- BiO2 [Pnna]: DFT (r2SCAN) (remark: has imaginary modes; without LO-TO splitting) top optical phonon 666 cm-1
- orthorhombic Al5AsSb4 [Imm2], at 1 GPa: DFT (r2SCAN) (remark: without LO-TO splitting) top optical phonon 348 cm-1
- MgY2Te4 [R-3m]: PET-MAD-S 1.6+D3(BJ) (machine-learned potential) (remark: without LO-TO splitting) top optical phonon 239 cm-1
- trigonal HgBe3S2Te2 [P3m1]: SevenNet-l3i5 (machine-learned potential) (remark: doubtful: it relaxed to a cell whose proportions differ from the given one's by over 8%; without LO-TO splitting) top optical phonon 727 cm-1